Calculated properties

[the Bethe-Salpeter equation (on r2SCAN's bands, from G0W0's gap)] Pr2O2S in P-3m1, No. 164 (remark: 4f levels left out): computed photon energy of the first bright exciton (counted from G0W0's gap) = 4.63 eV